{"formula": "NaCl-type InP", "xc": "MS0", "cell volume V (8 atoms) [Å³]": 165.7}
{"formula": "BIn₄", "sg": "No. 123", "xc": "DFT-r2SCAN", "cell volume V [Å³]": 232.1, "number of atoms in the cell": 10}
{"formula": "HfO₃Pb", "sg": "No. 148", "xc": "DFT-HSE06", "cell volume V (hexagonal axes, 30 atoms) [Å³]": 586.2, "volume per atom [Å³]": 19.54}
{"formula": "Ga3PAs2", "sg": "P63mc", "xc": "PET-MAD-S 1.6+D3(BJ) (machine-learned potential)", "cell volume V [Å³]": 259.1, "number of atoms in the cell": 12}
{"formula": "rock-salt LaN", "xc": "DFT-r2SCAN", "cell volume V [Å³]": 149.3, "number of formula units Z": 4, "volume per atom [Å³]": 18.66}
{"formula": "Sn7S5Se2", "sg": "R-3m", "xc": "DFT-PBEsol", "cell volume V (hexagonal axes, Z = 3) [Å³]": 1024}
{"formula": "BeHgS₂", "sg": "No. 31", "xc": "DFT-PBEsol", "cell volume V [Å³]": 150.3, "number of formula units Z": 2}
{"formula": "η-MgZn₂", "sg": "No. 194", "xc": "DFT-PBE", "cell volume V (Z = 4) [Å³]": 200.2}
{"formula": "rock-salt SbY", "xc": "DFT-r2SCAN", "cell volume V (Z = 4) [Å³]": 238.6, "volume per atom [Å³]": 29.82}
{"formula": "Ni₂Si₂Y", "sg": "No. 139", "xc": "DFT-r2SCAN", "cell volume V (Z = 2) [Å³]": 147.9}
{"formula": "Fe₂O₉Te₃", "sg": "No. 62", "xc": "r²SCAN+U", "cell volume V [Å³]": 805.3, "number of atoms in the cell": 56}
{"formula": "GeSiCSn", "sg": "P3m1", "xc": "MACE-MPA-0 (machine-learned potential)", "cell volume V [Å³]": 74.78, "number of atoms in the cell": 4}
{"formula": "Be₄CsSb₃", "sg": "No. 123", "xc": "mBEEF", "cell volume V [Å³]": 189.5, "number of formula units Z": 1}
{"formula": "alpha-quartz GeO₂", "sg": "No. 154", "xc": "PET-MAD-S 1.6 (machine-learned potential)", "cell volume V [Å³]": 123.1, "number of formula units Z": 3, "volume per atom [Å³]": 13.68}
{"formula": "AgAu₂Nb", "sg": "No. 160", "xc": "MACE-MPA-0 (machine-learned potential)", "cell volume V (hexagonal axes) [Å³]": 215.9, "number of atoms in the cell": 12}
{"formula": "Al₂CoPt", "sg": "No. 26", "xc": "DFT-PBEsol", "cell volume V (8 atoms) [Å³]": 108.3}
{"formula": "O₃OsRb₂", "sg": "No. 176", "xc": "DFT-r2SCAN", "cell volume V (12 atoms) [Å³]": 290.3}
{"formula": "AgInS₃Zn", "sg": "No. 8", "xc": "SCAN+rVV10", "cell volume V [Å³]": 268.1, "number of formula units Z": 2}
{"formula": "CsKGeF6", "sg": "C2", "xc": "DFT-PBEsol", "cell volume V [Å³]": 376.4, "number of formula units Z": 2}
{"formula": "Mn₂Ni₂PdPt", "sg": "No. 123", "xc": "DFT-r2SCAN", "cell volume V [Å³]": 80.66, "number of formula units Z": 1}
{"formula": "Mn₆N₂NiPt", "sg": "No. 123", "xc": "DFT (LDA)", "cell volume V [Å³]": 98.18, "number of formula units Z": 1}
{"formula": "InRu₂Y₃", "sg": "No. 123", "xc": "GAM", "cell volume V [Å³]": 135.1, "number of formula units Z": 1}
{"formula": "HfZr2SnS8", "sg": "I-4", "xc": "DFT-PBEsol", "cell volume V (Z = 2) [Å³]": 486.7}
{"formula": "AlCu₂", "sg": "No. 225", "xc": "rSCAN", "cell volume V [Å³]": 179.0, "number of atoms in the cell": 12}
{"formula": "L12 Au₃Pt", "xc": "EAM (force field)", "cell volume V (4 atoms) [Å³]": 68.99}
{"formula": "AlGaN₅Sc₃", "sg": "No. 44", "xc": "DFT-r2SCAN", "cell volume V [Å³]": 207.9, "number of atoms in the cell": 20}
{"formula": "LuNbO₄", "sg": "No. 13", "xc": "DFT-r2SCAN", "cell volume V [Å³]": 141.9, "number of atoms in the cell": 12}
{"formula": "CaGa2(SeO3)4", "sg": "P-1", "xc": "DFT-r2SCAN", "cell volume V [Å³]": 502.0, "number of atoms in the cell": 38}
{"formula": "Cu₂HfZn₂", "sg": "No. 59", "xc": "DFT-r2SCAN", "cell volume V (10 atoms) [Å³]": 145.7}
{"formula": "As₁₂Sn₃Sr₁₄", "sg": "No. 146", "xc": "r²SCAN+rVV10", "cell volume V (hexagonal axes, Z = 3) [Å³]": 2550}
{"formula": "AuIn₂SbTe₂", "sg": "No. 119", "xc": "rVV10", "cell volume V [Å³]": 427.4, "number of atoms in the cell": 12}
{"formula": "Li2NiFeO4", "sg": "P2/m", "xc": "DFT-HSE06", "cell volume V (Z = 1) [Å³]": 69.60}